First-principles data

DFT (r2SCAN) gives Sr$_2$Pt$_3$CuZn$_4$ (space group P$\bar{4}$m2, No. 115) a computed band gap in the presence of spin-orbit coupling of 0.00 eV.
hybrid DFT (HSE06) predicts that a random solid solution of Zr$_x$Hf$_{1-x}$O$_2$ (x = 0.5) (space group P2$_1$/c, No. 14) has a computed band gap in the presence of spin-orbit coupling of 5.35 eV, a computed smallest valence-to-conduction band separation at the same k-point of 5.41 eV and a computed band gap bowing parameter of 0.37 eV.
hybrid DFT (HSE06) predicts that Cs4PrAc3S8 (space group R-3m) (remark: 4f levels left out) has a computed band gap in the presence of spin-orbit coupling of 3.32 eV.
hybrid DFT (HSE06) predicts that WN (space group Cm, No. 8) has a computed band gap in the presence of spin-orbit coupling of 0.00 eV.
hybrid DFT (HSE06) predicts that a random solid solution of CuAl(S$_{1-x}$Se$_x$)$_2$ (x = 0.625) (space group I$\bar{4}$2d, No. 122) has a computed band gap in the presence of spin-orbit coupling of 2.56 eV and a computed band gap bowing parameter of 0.17 eV.
r2SCAN+rVV10 gives LaBiSe (space group I4/mmm) a computed band gap in the presence of spin-orbit coupling of 0.00 eV.
DFT (r2SCAN) gives Ba2Ag3InSn4 (space group P-4m2) a computed band gap in the presence of spin-orbit coupling of 0.00 eV.
r2SCAN+rVV10 gives Ca$_6$TeS$_4$ (space group Cmcm, No. 63) a computed band gap in the presence of spin-orbit coupling of 0.00 eV.
r2SCAN+rVV10 predicts that CsEuAg$_2$Te$_4$ (space group P4mm, No. 99) has a computed band gap in the presence of spin-orbit coupling of 0.00 eV.
DFT (r2SCAN) gives MnAg$_2$Au (space group Pmm2, No. 25) a computed band gap in the presence of spin-orbit coupling of 0.00 eV.
hybrid DFT (HSE06) predicts that a random alloy of Sc2Ge1.5Si0.5O7 (space group C2/m) has a computed band gap in the presence of spin-orbit coupling of 6.48 eV, a computed smallest valence-to-conduction band separation at the same k-point of 6.52 eV and a computed band gap bowing parameter of 0.02 eV.
hybrid DFT (HSE06) gives CaAg$_4$Sb$_2$ (space group R$\bar{3}$m, No. 166) a computed band gap in the presence of spin-orbit coupling of 0.00 eV.
r2SCANh gives ZnSn7Nb8O28 (space group C2) a computed band gap in the presence of spin-orbit coupling of 2.90 eV, a mass density of 5.50 g/cm³ and an energy above the lowest-energy combination of other phases of 121 meV atom⁻¹.
r2SCAN+rVV10 gives ScBi$_2$ (space group I4/mmm, No. 139) a computed band gap in the presence of spin-orbit coupling of 0.00 eV.
DFT (r2SCAN) predicts that WNi$_2$Cu (space group P4/mmm, No. 123) has a computed band gap in the presence of spin-orbit coupling of 0.00 eV.
DFT (r2SCAN) gives ScHfRuGa (space group P4mm, No. 99) a computed band gap in the presence of spin-orbit coupling of 0.00 eV.